Computed values

When the interface between HfRu and a-ZrO2 is calculated with r²SCAN (remark: a learned potential made the glass), the vacuum WF of the gate electrode with the dielectric removed is 3.70 eV and the unrelaxed interfacial separation energy per unit area is 3.70 J m-2.
We ran r2SCAN+U on orthorhombic WOF3 (space group P212121, No. 19) (at 300 kelvin) and found that its lattice heat conductivity is 2.4 W/mK, its isotopically pure lattice thermal conductivity is 2.4 W/mK, its κ_ph with boundary scattering for 100 nm grains is 1.9 W/mK, its lattice contribution to the thermal diffusivity is 0.96 mm²/s, its ρc_v is 2.51 MJ/(m³ K) and its anharmonic phonon line width in % of frequency (heat-capacity-weighted average) is 2.5.